First-principles data

We ran PBE+U on Ag$_2$CoF$_4$ (space group Pbam, orthorhombic) and found that its unit-cell volume (Z = 2) is 201.3 Å³ and its volume per atom is 14.38 Å³.